Simulation summary

* NbTi2C3 [Pnma]: DFT (r2SCAN) magnetic moment 0.00 μB per formula unit
* K3VO3F2 [Fmm2]: DFT (r2SCAN) magnetic moment 0.00 μB per formula unit
* Pa2SrO6 [P63/mmc]: DFT (r2SCAN) magnetic moment 0.00 μB per formula unit
* MnCdKF6 [Imma]: PBE+U magnetic moment 0.00 μB per formula unit
* Ni4MnSi5Ge [Cm]: DFT (PBEsol) (remark: another spin order may be lower) magnetic moment 3.61 μB per formula unit
* InCo6As4 [P-6m2]: DFT (r2SCAN) magnetic moment 0.00 μB per formula unit
* SrLaTe2 [R-3m]: r²SCAN+rVV10 magnetic moment 0.00 μB per formula unit
* Ga2ZnLa2 [C2/m]: DFT (r2SCAN) magnetic moment 0.28 μB per formula unit
* KZrBi [I4/mmm]: r²SCAN+rVV10 magnetic moment 0.00 μB per formula unit
* MoW2V3 [P-3m1]: DFT (r2SCAN) magnetic moment 0.00 μB per formula unit
* Mo8La8O35 [P-1]: r²SCAN+U magnetic moment 0.00 μB per formula unit
* actinium(III) chloride [P63/m]: DFT (r2SCAN) magnetic moment 0.00 μB per formula unit